Calculations on Ba3ZrTi2O9 (space group Amm2, No. 38) with DFT (r2SCAN) yield a unit cell volume of 404.6 Å³, a number of atoms in the cell of 30 and a volume per atom of 13.49 Å³.
Calculations on Pb4SnS2Se3 (space group R-3m, No. 166) with DFT (r2SCAN) yield a conventional cell volume (hexagonal axes, 30 atoms) of 837.1 Å³ and a volume per atom of 27.90 Å³.
Calculations on alpha-manganese(II) sulfide (space group Fm-3m, No. 225) with revPBE yield a unit cell volume of 139.7 Å³ and a number of atoms in the cell of 8.
Calculations on InPbTe (space group R-3m, No. 166) with vdW-DF2 yield a unit cell volume (hexagonal axes) of 793.3 Å³ and a number of atoms in the cell of 18.
Calculations on bismuth(III) oxide (space group Fd-3m, No. 227) with DFT (LDA) yield a cell volume V of 1329 Å³, a number of formula units Z of 16 and a volume per atom of 16.61 Å³.
With DFT (r2SCAN), we obtain for Zr4IrGa (space group P4/mcc, No. 124) a unit cell volume of 246.0 Å³ and a number of atoms in the cell of 12.
With r2SCAN-L, we obtain for Rb2InScS4 (space group P-3m1, No. 164) a unit cell volume of 196.7 Å³ and a number of atoms in the cell of 8.
Calculations on Ti5Cd3 (space group Cmmm, No. 65) with DFT (r2SCAN) yield a cell volume of 289.5 Å³, a number of atoms in the cell of 16 and a volume per atom of 18.09 Å³.
Calculations on TiWAl2 (space group Pmmm, No. 47) with EAM (force field) yield a volume of the unit cell of 69.64 Å³ and a number of formula units Z of 1.
Calculations on RuAg2S2F4 (space group C2/m, No. 12) with DFT (LDA) yield a cell volume V (18 atoms) of 245.9 Å³.
With DFT (r2SCAN), we obtain for RbRhS2 (space group R3m, No. 160) a unit-cell volume (hexagonal axes) of 254.2 Å³, a number of atoms in the cell of 12 and a volume per atom of 21.19 Å³.
With vdW-DF3-opt1, we obtain for Ca2SnO4 (space group Pbam) a unit-cell volume (14 atoms) of 181.5 Å³ and a volume per atom of 12.96 Å³.
Calculations on BaLaCu2Zn2 (space group P-3m1, No. 164) with DFT-PBEsol yield a cell volume V (6 atoms) of 137.2 Å³.
With DFT-PBEsol, we obtain for ZrTi2Cu (space group P4/mmm, No. 123) a unit cell volume (Z = 1) of 66.58 Å³ and a volume per atom of 16.64 Å³.
Calculations on BeSc(OH)5 (space group Cc, No. 9) with r2SCAN+rVV10 yield a volume of the conventional unit cell (48 atoms) of 390.7 Å³ and a volume per atom of 8.140 Å³.
With hybrid DFT (HSE06), we obtain for Hf3Zr2TiAu3Cu3 (space group Cmm2, No. 35) a cell volume of 431.3 Å³ and a number of formula units Z of 2.
With DFT (r2SCAN), we obtain for BaHg2Pb2 (space group I4/mmm, No. 139) a volume of the conventional unit cell (Z = 2) of 327.3 Å³.
Calculations on K4In3GaP4 (space group Pm, No. 6) with DFT (r2SCAN) yield a unit-cell volume of 338.6 Å³, a number of atoms in the cell of 12 and a volume per atom of 28.22 Å³.
Calculations on wurtz-stannite Cu2CdSiS4 with hybrid DFT (HSE06) yield a unit cell volume of 311.8 Å³ and a number of formula units Z of 2.
Calculations on CoSiGe (space group F-43m, No. 216) with DFT (r2SCAN) yield a unit-cell volume of 161.5 Å³ and a number of atoms in the cell of 12.
With DFT (r2SCAN), we obtain for Ag2HgGeSeTe3 (space group Ama2, No. 40) a unit cell volume (32 atoms) of 986.6 Å³ and a volume per atom of 30.83 Å³.
Calculations on TiNiGe (space group Pnma, No. 62) with DFT (r2SCAN) yield a unit cell volume (12 atoms) of 164.5 Å³.
Calculations on Lu6Cu2ZnAg3 (space group I4mm, No. 107) with DFT-PBEsol yield a conventional cell volume (24 atoms) of 487.9 Å³.
With B3PW91, we obtain for Be2SSe (space group P-4m2) a cell volume V of 62.93 Å³, a number of formula units Z of 1 and a volume per atom of 15.73 Å³.